P4/nmm LaOF(001) grown on Pm-3m SrTiO3(110), fit 4 was studied in r2SCAN+rVV10, where its work of separation (WoS) equals 1.71 J m-2, its minimum interfacial distance equals 2.07 Å and its interface dipole barrier equals 0.223 eV. Pt3Sn(111) on Al2O3(0001) (corundum structure) was studied in r2SCAN+rVV10 (remark: this method failed a lab check: a work of adhesion's change between two substrates), where its interfacial cleavage energy equals 1.21 J m-2, its work of adhesion (capped at twice the metal surface energy) equals 1.21 J m-2 and its equilibrium contact angle equals 107 deg. Pm-3m CsAu(110) grown on P-3m1 TiS2(0001) was studied in r2SCAN+rVV10, where its work of separation (WoS) equals 0.468 J m-2, its minimum interfacial distance equals 3.23 Å and its interface dipole barrier equals -2.06 eV. Ia-3 AgSbF6(110) on P-4m2 HgCdTe2(100) [zincblende (110)] was studied in r2SCAN+rVV10, where its work of separation (WoS) equals 0.602 J m-2, its minimum interfacial distance equals 2.42 Å and its interface dipole barrier equals 1.29 eV. Co(0001) on Sc2O3(110) (bixbyite structure) was studied in r2SCAN+rVV10 (remark: this method failed a lab check: a work of adhesion's change between two substrates), where its interfacial cleavage energy equals 1.30 J m-2, its work of adhesion (capped at twice the metal surface energy) equals 1.30 J m-2 and its equilibrium contact angle equals 119 deg. P63mc CdSe(0001)A grown on R-3m TlSbTe2(0001) was studied in r2SCAN+rVV10, where its work of separation (WoS) equals 0.43 J m-2, its minimum interfacial distance equals 3.02 Å and its interface dipole barrier equals 0.80 eV. Within r2SCAN+rVV10, Cmc21 WP2(021) grown on P-3m1 Ge2As2Te5(0001) (remark: this method failed a lab check: work of separation) is found to have a work of separation (WoS) of 0.43 J m-2. Within r2SCAN+rVV10, Pcca BiGaO3(001) grown on I-43d Bi4Ge3O12(100) is found to have a work of separation (WoS) of 1.13 J m-2, a minimum interfacial distance of 1.79 Å and an interface dipole barrier of -0.476 eV. Immm LiC(011) grown on P4mm BaTiO3(100) was studied in r2SCAN+rVV10, where its work of separation (WoS) equals 1.27 J m-2, its minimum interfacial distance equals 1.93 Å and its interface dipole barrier equals -0.95 eV. Within r2SCAN+rVV10, P63mc CdSe(11-20) grown on R-3m NaScO2(10-14) is found to have a work of separation (WoS) of 0.39 J m-2, a minimum interfacial distance of 2.30 Å and an interface dipole barrier of 1.15 eV. Within r2SCAN+rVV10, P-6m2 LiPd(10-10) grown on Pnma CoB(210) is found to have a work of separation (WoS) of 3.33 J m-2, a minimum interfacial distance of 2.02 Å and a V_CPD of -0.89 eV. Fddd TiGe2(010) grown on Fm-3m DyH2(111) was studied in r2SCAN+rVV10, where its work of separation (WoS) equals 1.58 J m-2, its minimum interfacial distance equals 2.02 Å and its V_CPD equals 1.70 eV. the Pb(001)/Ni2Si(101) interface was studied in r2SCAN+rVV10, where its interfacial cleavage energy equals 1.71 J m-2, its work of adhesion (capped at twice the metal surface energy) equals 0.93 J m-2, its equilibrium contact angle equals 0 deg and its interlayer distance at the interface equals 1.96 Å. Fm-3m Rb2PtCl6(110) grown on R-3m Ba3As2O8(01-12), fit 2 was studied in r2SCAN+rVV10, where its work of separation (WoS) equals 0.252 J m-2, its minimum interfacial distance equals 2.59 Å and its interface dipole barrier equals 0.387 eV. Cmcm Pd3S(110) on P4/mmm TaRu(101) was studied in r2SCAN+rVV10, where its work of separation (WoS) equals 3.65 J m-2, its minimum interfacial distance equals 2.29 Å and its V_CPD equals 0.37 eV. Cmce P(010) grown on R-3c InF3(0001) was studied in r2SCAN+rVV10, where its work of separation (WoS) equals 0.08 J m-2, its minimum interfacial distance equals 2.65 Å and its interface dipole barrier equals -0.98 eV.